{"compound": "hexagonal ScFe3B2", "space_group": "P6/mmm", "method": "DFT-r2SCAN", "DOS at the Fermi level [per eV per atom]": 0.41}
{"compound": "Mg2RhGeSi", "space_group": "C2/m", "method": "DFT-r2SCAN", "ρλ along the worst axis [×10⁻¹⁶ Ω m²]": 34.7}
{"compound": "tetragonal Ti2Pt2In", "space_group": "P4/mbm", "method": "DFT-r2SCAN", "DOS at the Fermi level [per eV per atom]": 0.64}
{"compound": "monoclinic Pd6Au2Zn", "space_group": "C2/m", "method": "DFT-r2SCAN", "optical reflectivity R at 450 nm [%]": 57, "optical reflectivity R at 550 nm [%]": 62, "optical reflectivity R at 633 nm [%]": 66, "optical reflectivity R at 650 nm [%]": 66}
{"compound": "amorphous Hf93Si7 oxide", "method": "r2SCAN+rVV10", "remark": "a learned potential made the glass; this method failed its lab check; its conductivities tend to be low", "κAF at 300 K [W/mK]": 0.812, "thermal diffusivity at 300 K [mm²/s]": 0.326}
{"compound": "monoclinic RbGaS2", "space_group": "C2/c", "method": "r2SCAN+rVV10 shifted to the HSE06 gap", "direct absorption onset at α = 1 μm⁻¹ [eV]": 4.02, "calculated energy difference ΔE (absorption onset minus band gap) [eV]": 0.17, "direct absorption onset at α = 10 μm⁻¹ [eV]": 4.54, "α at 589 nm (direct transitions only) [per μm]": 0.00, "η_max of an ideal 0.5 μm thick solar cell (direct transitions only) [%]": 0.0}
{"compound": "tetragonal Tl2MnBr4Cl2", "space_group": "I4/mmm", "method": "r2SCAN+U+rVV10", "electron effective mass in the ab plane [m_0]": 0.91, "electron mass parallel to the c-axis [m_0]": 0.83}
{"compound": "CaF2", "space_group": "Fm-3m", "system": "Co migration by the interstitial mechanism, fluorite-type, charge +2, unpaired electrons: 3", "method": "DFT-HSE06", "remark": "By the program's test, r2SCAN's top is a crossing of two electronic states, and not a smooth saddle", "3D migration barrier [eV]": 2.48}
{"compound": "orthorhombic VH4", "space_group": "Cccm", "method": "PBEsol+DMFT", "largest screened d-shell local moment in the paramagnetic phase [μ_B]": 0.456, "largest instantaneous d-shell magnetic moment [μ_B]": 1.864, "ratio of the quasiparticle effective mass to the band mass": 1.572}
{"compound": "rhombohedral GaBiO", "space_group": "R-3m", "method": "rev-vdW-DF2", "atomic volume [Å3/atom]": 18.5}
{"compound": "triclinic Y4Mn5ZrO15", "space_group": "P1", "method": "r2SCAN+U", "convex hull distance ΔE_hull [meV atom⁻¹]": 18, "theoretical density [g/cc]": 5.15}
{"compound": "monoclinic Hf4Ta2Zn3C3", "space_group": "C2/c", "method": "DFT-r2SCAN", "calculated Eg [eV]": 0.00}